Computed values

crystal	symmetry	system	method	result
FeCoB2	P21/m	-	r²SCAN	nearest-neighbour spacing d(B–B) 1.78 angstrom; NN Co–B separation 2.10 angstrom; NN Fe–B separation 2.10 angstrom
Co8RhSe8	Fm-3m	-	r²SCAN	mean atoms-in-molecules (AIM) basin volume for Co 12.1 Å3; mean atoms-in-molecules (AIM) basin volume for Rh 16.4 Å3; mean atoms-in-molecules (AIM) basin volume for Se 21.9 Å3
ScCuPb	F-43m	on the lattice of ScAuPb	LDA	mean density of states in a window of roughly ±0.2 eV centred on E_F 0.191 states/eV per atom; average Fermi velocity 3.815 10⁵ m/s
Y0.375Gd0.625TiO3	Pnma	random solid solution	r2SCAN+U	alloy mixing energy E_mix 0.5 meV atom⁻¹; interaction parameter Ω 0.012 eV per shared site; net spin magnetic moment per atom 0.68 Bohr magnetons per atom; density 6.42 g cm⁻³; relative volume deviation from Vegard's law 0.0 %